Calculated properties

crystal  symmetry  case  functional  result
Ti6N5  No. 12  (010) facet, top layer a half-occupied layer of Ti2N, then Ti2N2  DFT (r2SCAN)  perpendicular relaxation of the outermost titanium atoms away from the slab's central plane -0.21 angstrom; perpendicular relaxation of the outermost nitrogen atoms away from the slab's central plane -0.07 angstrom
CsSmSiS4  P212121  (001) surface, ending in Cs over S  r2SCAN+rVV10  perpendicular relaxation of the outermost cesium atoms away from the slab's central plane -0.18 angstrom